Computed values

- RhPtSb2 (space group P-3m1): r²SCAN field gradient's asymmetry (Rh) 0.00, field gradient Vzz (Sb) 7.23 ×10²¹ V/m², field gradient's asymmetry (Sb) 0.00, quadrupole coupling size (Sb) 94.9 MHz, highest NQR line (Sb) 28.5 MHz